DFT results

Formula & Symmetry & Method & Result \\
\hline
hexagonal Sn$_{3}$Pt$_{2}$La$_{3}$ & P-62m & r²SCAN & conventional cell volume (Z = 1) 212.2 Å³ \\
FeCo3Pt3 & Cm & PBEsol & conventional cell volume (Z = 2) 178.3 Å³; volume per atom 12.73 Å³ \\
rhombohedral Al$_{53}$BiN$_{54}$ & R3 & r²SCAN & conventional cell volume (hexagonal axes, Z = 3) 3418 Å³; volume per atom 10.55 Å³ \\
tetragonal Al$_{5}$Rh$_{3}$NiO & P-4m2 & r²SCAN & conventional cell volume 252.4 Å³; number of atoms in the cell 20 \\
orthorhombic Pd$_{8}$Ge$_{3}$Si & Pmm2 & MACE-MPA-0 (machine-learned potential) & conventional cell volume 181.9 Å³; number of formula units Z 1 \\
rhombohedral MgLiF$_{3}$ & R3c & PBE0 & conventional cell volume (hexagonal axes, 30 atoms) 300.0 Å³; volume per atom 10.00 Å³ \\
hexagonal BBr$_{3}$ & P6$_{3}$/m & PBEsol+D3 & conventional cell volume (Z = 2) 224.9 Å³ \\
rhombohedral CSe$_{2}$ & R-3c & MACE-MPA-0+D3(BJ) (machine-learned potential) & conventional cell volume (hexagonal axes) 2056 Å³; number of atoms in the cell 72 \\
orthorhombic Ni$_{3}$In & Pmmm & PBEsol & conventional cell volume 50.19 Å³; number of atoms in the cell 4 \\
Y4AuZn & P4/mmm & SCAN+rVV10 & conventional cell volume (6 atoms) 158.4 Å³ \\
trigonal Zr$_{2}$WNbS$_{8}$ & P3m1 & r2SCAN+D3(BJ)-ATM & conventional cell volume 249.0 Å³; number of formula units Z 1; volume per atom 20.75 Å³ \\
CuAu-ordered Ga$_{2}$PAs & - & PBE+rVV10L & conventional cell volume 87.79 Å³; number of formula units Z 1 \\
cubic CaB$_{6}$ & Pm-3m & revTPSS & conventional cell volume (7 atoms) 70.49 Å³ \\
cubic OsHfTe & F-43m & r2SCAN+rVV10 & conventional cell volume 247.6 Å³; number of formula units Z 4 \\
CaLiAs & I4/mmm & r²SCAN & conventional cell volume 262.4 Å³; number of atoms in the cell 12 \\
trigonal NiNa$_{2}$GeO$_{4}$ & P-3m1 & PET-OMat-S (machine-learned potential) & conventional cell volume 107.4 Å³; number of formula units Z 1 \\
hexagonal GaZrHf & P6$_{3}$/mmc & r²SCAN & conventional cell volume (Z = 2) 117.2 Å³; volume per atom 19.54 Å³ \\
rutile GeO2 & P42/mnm & r2SCAN+rVV10 & conventional cell volume (Z = 2) 55.44 Å³ \\
monoclinic Zn$_{5}$Cd$_{3}$O$_{8}$ & Pm & PBE & conventional cell volume (16 atoms) 222.3 Å³; volume per atom 13.89 Å³ \\
trigonal NiMg$_{2}$O$_{3}$ & P-3m1 & HSE03 & conventional cell volume (Z = 1) 55.30 Å³; volume per atom 9.217 Å³ \\
tetragonal SnFeAg$_{2}$Se$_{4}$ & I-42m & r²SCAN & conventional cell volume 420.2 Å³; number of formula units Z 2 \\
monoclinic RuFeSr$_{2}$O$_{6}$ & P2$_{1}$/c & r2SCAN+U & conventional cell volume (20 atoms) 241.4 Å³; volume per atom 12.07 Å³ \\
rhombohedral Pd$_{3}$Co$_{3}$FeMn & R-3m & WC & conventional cell volume (hexagonal axes) 304.6 Å³; number of formula units Z 3 \\
trigonal MnTiTe$_{4}$ & P-3m1 & LDA & conventional cell volume (6 atoms) 141.9 Å³; volume per atom 23.65 Å³ \\